DFT results

monoclinic ZrO2 (P21/c), Al on Zr's site next to Al on Zr's site by DFT-HSE06 (remark: the host may rearrange around Al_Zr–Al_Zr(+1); a lower state of Al_Zr–Al_Zr(+1) may be missing; the host may rearrange around Al_Zr(+1)) => binding energy of the complex (Fermi level at the host's own trapped hole's level, > 0 is attractive) 2.03 eV
ordered Hf0.5Zr0.5O2 (Pc), Si–Ga complex (Si_Hf–Ga_Hf), alloy with ordered site occupancy by DFT-r2SCAN (remark: some electrons of Ga_Hf–Si_Hf(-3) may be the host's own; some electrons of Si_Hf(-2) may be the host's own) => binding energy of the complex ((Ga_Hf-Si_Hf)³⁻ formed from Ga_Hf¹⁻ + Si_Hf²⁻, > 0 is attractive) 0.20 eV
monoclinic HfO2 (P21/c), Mg on Hf's site next to Si on Hf's site by DFT-HSE06 (remark: some electrons of Mg_Hf–Si_Hf(-3) may be the host's own) => binding energy of the complex ((Mg_Hf-Si_Hf)³⁻ formed from Mg_Hf²⁻ + Si_Hf¹⁻, > 0 is attractive) 0.28 eV